Calculated properties

Crystal; Space group; System; Theory; Remark; Seebeck coefficient at 900 K (doping 1e+18 per cm³) [μV/K]; Seebeck coefficient at 900 K (doping 1e+19 per cm³) [μV/K]; Seebeck coefficient at 900 K (doping 1e+20 per cm³) [μV/K]; Seebeck coefficient at 900 K (doping 1e+21 per cm³) [μV/K]
PdNa2H4; I4/mmm; conduction electrons; r2SCAN with spin–orbit coupling; -; -622; -424; -236; -89
Ag3PO4; I-42m; holes; r2SCAN with spin–orbit coupling; The undoped crystal's own electrons and holes change the coefficient by 10 μV/K or more up to 10¹⁹ per cm³ at 600 K and up to 10²⁰ at 900 K, and the second set's often at heavier doping and lower temperature too. Those values, of which some even have their sign reversed, hang on the gap, and on giving electrons and holes the same relaxation time. r2SCAN usually makes a gap too narrow. HSE06 gives these bands a gap of 1.64 eV; -159; -83; 329; 206